Simulation summary

ReO2Br2 [I4/mmm] was studied in r²SCAN+rVV10, where its density of states at the Fermi level with spin-orbit coupling equals 0.48 per eV per atom.

ScHf₅Ir₆ [Immm] was studied in r2SCAN, where its density of states at the Fermi level with spin-orbit coupling equals 0.65 per eV per atom and its cohesive energy with SOC equals 7.03 eV/atom.

CaBi₂RhO₆ [P2₁/c] was studied in r2SCAN, where its density of states at the Fermi level with spin-orbit coupling equals 0.23 per eV per atom.

CoIrPt [I4mm] was studied in r2SCAN, where its density of states at the Fermi level with spin-orbit coupling equals 1.05 per eV per atom and its cohesive energy with SOC equals 5.38 eV/atom.

Ba₃Pt₄Zn₄ [I4̄3m] was studied in r2SCAN, where its density of states at the Fermi level with spin-orbit coupling equals 0.33 per eV per atom.

RuTa₄S₈ [P6₃/mmc] was studied in r2SCAN, where its density of states at the Fermi level with spin-orbit coupling equals 0.19 per eV per atom and its cohesive energy with SOC equals 5.76 eV/atom.

La6Sb2PTe3 [C2/m] was studied in r²SCAN+rVV10, where its density of states at the Fermi level with spin-orbit coupling equals 0.41 per eV per atom.

BiCu6O8Br [Fm-3m] was studied in r2SCAN, where its density of states at the Fermi level with spin-orbit coupling equals 0.04 per eV per atom.